{"formula": "CoTaZn", "sg": "Cmcm, No. 63", "xc": "r2SCAN meta-GGA", "Ta 5d orbital occupancy per atom": 4.3, "DOS-weighted average of E − EF over occupied Ta 5d states [eV]": -2.73, "Co 3d orbital occupancy per atom": 7.9, "DOS-weighted average of E − EF over occupied Co 3d states [eV]": -2.17, "Zn 3d orbital occupancy per atom": 9.9, "DOS-weighted average of E − EF over occupied Zn 3d states [eV]": -7.66}
{"formula": "Mo₃S₄Se₄W", "sg": "P3m1, No. 156", "xc": "r²SCAN+rVV10", "W 5d orbital occupancy per atom": 4.9, "Mo 4d orbital occupancy per atom": 5.2, "DOS-weighted average of E − E_VBM over occupied Mo 4d states [eV]": -3.21, "Se 4p orbital occupancy per atom": 4.2, "DOS-weighted average of E − E_VBM over occupied Se 4p states [eV]": -3.44, "S 3p orbital occupancy per atom": 4.3}
{"formula": "Ir₂La₄Sn", "sg": "Cmcm, No. 63", "xc": "r2SCAN meta-GGA", "Sn 5s orbital occupancy per atom": 1.4, "DOS-weighted average of E − EF over occupied Sn 5s states [eV]": -6.83, "Sn 5p orbital occupancy per atom": 3.0, "DOS-weighted average of E − EF over occupied Sn 5p states [eV]": -1.34}
{"formula": "BrCl₂Yb", "sg": "C2/m, No. 12", "xc": "r²SCAN+rVV10", "Yb 5d orbital occupancy per atom": 1.8, "Yb 4f orbital occupancy per atom": 13.1, "DOS-weighted average of E − E_VBM over occupied Yb 4f states [eV]": -1.57, "Br 4p orbital occupancy per atom": 5.3, "DOS-weighted average of E − E_VBM over occupied Br 4p states [eV]": -1.00, "Cl 3p orbital occupancy per atom": 5.4}
{"formula": "In₂MnPd₃", "sg": "P4/mmm, No. 123", "xc": "r2SCAN meta-GGA", "Mn 3d orbital occupancy per atom": 5.4, "DOS-weighted average of E − EF over occupied Mn 3d states [eV]": -3.19, "Pd 4d orbital occupancy per atom": 9.4, "DOS-weighted average of E − EF over occupied Pd 4d states [eV]": -3.32, "In 5s orbital occupancy per atom": 1.0, "DOS-weighted average of E − EF over occupied In 5s states [eV]": -6.68}
{"formula": "AgIn₃IrPtY₃", "sg": "P6̄, No. 174", "xc": "r2SCAN meta-GGA", "Y 4d orbital occupancy per atom": 2.0, "DOS-weighted average of E − EF over occupied Y 4d states [eV]": -2.41, "Ir 5d orbital occupancy per atom": 8.1, "DOS-weighted average of E − EF over occupied Ir 5d states [eV]": -2.32, "Pt 5d orbital occupancy per atom": 9.0, "DOS-weighted average of E − EF over occupied Pt 5d states [eV]": -3.17}
{"formula": "F₆O₂V₃", "sg": "P1̄, No. 2", "xc": "r²SCAN+U", "V 3d orbital occupancy per atom": 2.9, "DOS-weighted average of E − E_VBM over occupied V 3d states [eV]": -3.04, "O 2p orbital occupancy per atom": 4.9, "DOS-weighted average of E − E_VBM over occupied O 2p states [eV]": -4.18, "F 2p orbital occupancy per atom": 5.6, "DOS-weighted average of E − E_VBM over occupied F 2p states [eV]": -5.24}
{"formula": "Cl₄NaY", "sg": "P2/c, No. 13", "xc": "r²SCAN+rVV10", "Y 4d orbital occupancy per atom": 1.6, "Cl 3p orbital occupancy per atom": 5.5, "DOS-weighted average of E − E_VBM over occupied Cl 3p states [eV]": -1.28}
{"formula": "BaBi₂Ca₂O₇", "sg": "I4/mmm, No. 139", "xc": "r2SCAN meta-GGA", "O 2p orbital occupancy per atom": 5.1, "DOS-weighted average of E − EF over occupied O 2p states [eV]": -3.05}
{"formula": "In4AlS6", "sg": "Cc", "xc": "r²SCAN+rVV10", "In 5s orbital occupancy per atom": 1.2, "DOS-weighted average of E − EF over occupied In 5s states [eV]": -5.69, "In 5p orbital occupancy per atom": 1.4, "Al 3p orbital occupancy per atom": 1.6, "S 3p orbital occupancy per atom": 4.6, "DOS-weighted average of E − EF over occupied S 3p states [eV]": -3.88}
{"formula": "In₃SeZr₅", "sg": "P6₃/mcm, No. 193", "xc": "r2SCAN meta-GGA", "Zr 4d orbital occupancy per atom": 3.0, "DOS-weighted average of E − EF over occupied Zr 4d states [eV]": -1.73, "In 5s orbital occupancy per atom": 1.2, "DOS-weighted average of E − EF over occupied In 5s states [eV]": -5.80, "In 5p orbital occupancy per atom": 2.5, "DOS-weighted average of E − EF over occupied In 5p states [eV]": -1.90}
{"formula": "C₂₂H₁₆Cd₃N₃₀S₆", "sg": "P1̄, No. 2", "xc": "r²SCAN+rVV10", "H 1s orbital occupancy per atom": 0.7, "DOS-weighted average of E − E_VBM over occupied H 1s states [eV]": -7.87, "S 3p orbital occupancy per atom": 4.3, "DOS-weighted average of E − E_VBM over occupied S 3p states [eV]": -1.92}
{"formula": "AsAuCaSr", "sg": "F4̄3m, No. 216", "xc": "r²SCAN+rVV10", "Au 5d orbital occupancy per atom": 9.9, "DOS-weighted average of E − E_VBM over occupied Au 5d states [eV]": -4.40, "As 4s orbital occupancy per atom": 1.8, "DOS-weighted average of E − E_VBM over occupied As 4s states [eV]": -10.21, "As 4p orbital occupancy per atom": 4.7, "DOS-weighted average of E − E_VBM over occupied As 4p states [eV]": -1.98}
{"formula": "C18H9F4N3O4", "sg": "P-1", "xc": "r²SCAN+rVV10", "N 2p orbital occupancy per atom": 2.9, "DOS-weighted average of E − E_VBM over occupied N 2p states [eV]": -5.30, "F 2p orbital occupancy per atom": 5.2, "DOS-weighted average of E − E_VBM over occupied F 2p states [eV]": -6.09}
{"formula": "AsGeInS", "sg": "P3m1, No. 156", "xc": "r²SCAN+rVV10", "As 4s orbital occupancy per atom": 1.7, "DOS-weighted average of E − E_VBM over occupied As 4s states [eV]": -10.57, "As 4p orbital occupancy per atom": 3.3, "DOS-weighted average of E − E_VBM over occupied As 4p states [eV]": -3.03, "S 3p orbital occupancy per atom": 4.6, "DOS-weighted average of E − E_VBM over occupied S 3p states [eV]": -3.73}
{"formula": "Cu₂GaLa₂", "sg": "Immm, No. 71", "xc": "r2SCAN meta-GGA", "Ga 4s orbital occupancy per atom": 1.2, "DOS-weighted average of E − EF over occupied Ga 4s states [eV]": -6.40, "Ga 4p orbital occupancy per atom": 2.5, "DOS-weighted average of E − EF over occupied Ga 4p states [eV]": -2.01}
{"formula": "Ge₃La₂Ru", "sg": "Fmmm, No. 69", "xc": "r2SCAN meta-GGA", "La 5d orbital occupancy per atom": 2.0, "DOS-weighted average of E − EF over occupied La 5d states [eV]": -2.26, "La 4f orbital occupancy per atom": 0.2, "DOS-weighted average of E − EF over occupied La 4f states [eV]": -1.34, "Ru 4d orbital occupancy per atom": 7.5, "DOS-weighted average of E − EF over occupied Ru 4d states [eV]": -1.71}
{"formula": "La₂NP", "sg": "P2/c, No. 13", "xc": "r2SCAN meta-GGA", "N 2p orbital occupancy per atom": 3.9, "DOS-weighted average of E − E_VBM over occupied N 2p states [eV]": -1.88}
{"formula": "Ir₆Sc₅Sn", "sg": "Immm, No. 71", "xc": "r2SCAN meta-GGA", "Sn 5p orbital occupancy per atom": 2.9, "DOS-weighted average of E − EF over occupied Sn 5p states [eV]": -4.82}
{"formula": "Ba2Sn2Bi", "sg": "Cmmm", "xc": "r²SCAN+rVV10", "Ba 5p orbital occupancy per atom": 6.0, "DOS-weighted average of E − EF over occupied Ba 5p states [eV]": -14.03, "Sn 5s orbital occupancy per atom": 1.6, "DOS-weighted average of E − EF over occupied Sn 5s states [eV]": -7.30, "Sn 5p orbital occupancy per atom": 3.2, "Bi 6s orbital occupancy per atom": 1.9}
{"formula": "Ba₆Cl₂O₁₂Ru₃", "sg": "P3̄m1, No. 164", "xc": "r2SCAN meta-GGA", "Ba 5p orbital occupancy per atom": 5.9, "DOS-weighted average of E − E_VBM over occupied Ba 5p states [eV]": -12.17, "Ru 4d orbital occupancy per atom": 5.7, "DOS-weighted average of E − E_VBM over occupied Ru 4d states [eV]": -4.40, "O 2p orbital occupancy per atom": 5.0, "DOS-weighted average of E − E_VBM over occupied O 2p states [eV]": -3.34}
{"formula": "C18H32N8O2", "sg": "P-1", "xc": "r²SCAN+rVV10", "N 2p orbital occupancy per atom": 3.4, "DOS-weighted average of E − E_VBM over occupied N 2p states [eV]": -4.06}
{"formula": "LaNi₂Sn", "sg": "Pmma, No. 51", "xc": "r2SCAN meta-GGA", "La 5d orbital occupancy per atom": 2.3, "DOS-weighted average of E − EF over occupied La 5d states [eV]": -2.51, "La 4f orbital occupancy per atom": 0.2, "DOS-weighted average of E − EF over occupied La 4f states [eV]": -1.66, "Ni 3d orbital occupancy per atom": 8.9, "DOS-weighted average of E − EF over occupied Ni 3d states [eV]": -1.86}
{"formula": "AsP₂Sc₃", "sg": "P3̄m1, No. 164", "xc": "r2SCAN meta-GGA", "Sc 3d orbital occupancy per atom": 1.8, "As 4s orbital occupancy per atom": 1.6, "DOS-weighted average of E − EF over occupied As 4s states [eV]": -10.59, "As 4p orbital occupancy per atom": 4.1, "DOS-weighted average of E − EF over occupied As 4p states [eV]": -2.47, "P 3p orbital occupancy per atom": 4.1}